Simulation summary

RbBaPS₄ (#62), (100) slab, terminated by RbS₂ over Ba / r2SCAN+rVV10 / surface energy 0.3 J/m2
intermetallic NbPd₈ (#139), (100) slab, thickness t = 16.5 Å / SevenNet-l3i5 (machine-learned potential) / surface energy 1.5 J/m2